[DFT (r2SCAN)] Sc3Al (P63/mmc): electron population outside the atomic regions per formula unit = 0.47
[DFT (r2SCAN)] La12Co6Zn (Im-3): electron population outside the atomic regions per formula unit = 0.59
[r²SCAN+rVV10] La5Sb3 (P6_3/mcm): electron population outside the atomic regions per formula unit = 0.21